First-principles data

Formula & Symmetry & Method & Result \\
\hline
In$_{4}$NAs$_{2}$P & R3m & PET-OMat-S (machine-learned potential) & unit cell volume (hexagonal axes, 24 atoms) 606.0 Å³ \\
IrAu$_{3}$ & Pm$\bar{3}$m & SOGGA & unit cell volume 63.91 Å³; number of atoms in the cell 4; volume per atom 15.98 Å³ \\
Na$_{2}$Al$_{2}$TeS$_{3}$ & Fmm2 & r2SCAN meta-GGA & unit cell volume 741.8 Å³; number of formula units Z 4 \\
CoAu4Cu3 & P3m1 & EAM (force field) & unit cell volume 116.6 Å³; number of formula units Z 1 \\
MgScRh$_{4}$ & F$\bar{4}$3m & TM & unit cell volume 383.9 Å³; number of formula units Z 4 \\
BaZn$_{2}$N$_{2}$ & P$\bar{3}$m1 & GGA-PBEsol & unit cell volume 71.55 Å³; number of atoms in the cell 5 \\
ordered CdS$_{0.8}$Se$_{0.2}$ & Immm & MACE-MPA-0 (machine-learned potential) & unit cell volume 428.7 Å³; number of atoms in the cell 20 \\
Sr$_{2}$AgReO$_{6}$ & P2$_{1}$/c & r2SCAN meta-GGA & unit cell volume (20 atoms) 279.8 Å³ \\
Ca$_{4}$SiP & P4/mmm & r2SCAN meta-GGA & unit cell volume (6 atoms) 170.1 Å³ \\
Y$_{2}$RhNi & P4/mmm & MS-PBEl & unit cell volume (Z = 1) 79.04 Å³; volume per atom 19.76 Å³ \\
antimony selenoiodide & Pnma & r²SCAN+D4 & unit cell volume 390.1 Å³; number of formula units Z 4 \\
Hf3Nb3C4 & P3m1 & GGA-PBEsol & unit cell volume (10 atoms) 139.3 Å³ \\
MgTaNbO$_{6}$ & P$\bar{4}$2$_{1}$m & GGA-PBEsol & unit cell volume 204.7 Å³; number of atoms in the cell 18 \\
CaAg$_{3}$Zn$_{2}$ & Cmmm & GGA-PBEsol & unit cell volume 223.4 Å³; number of formula units Z 2 \\
NbPt$_{3}$ & I4/mmm & GGA-PBEsol & unit cell volume (8 atoms) 123.0 Å³ \\
ZrTaSiN & R3m & GGA-PBE & unit cell volume (hexagonal axes, Z = 3) 177.3 Å³; volume per atom 14.78 Å³ \\